Computed values

BaV3O8 [P21/m] | r²SCAN+U | energy separation to the next valence band of the same spin 0.00 eV
potassium strontium neptunium oxide K2Sr2NpO6 [C2/m, #12] | r2SCAN meta-GGA | energy separation to the next valence band of the same spin 0.98 eV | ΔE to VB top of opposite spin 0.89 eV
sodium magnesium molybdenum oxide Na2MgMoO4 [P2/m, #10] | r²SCAN+U | energy separation to the next valence band of the same spin 0.90 eV
rubidium zinc nickel fluoride Rb3Zn2NiF9 [P-3m1, #164] | r²SCAN+U | energy separation to the next valence band of the same spin 0.18 eV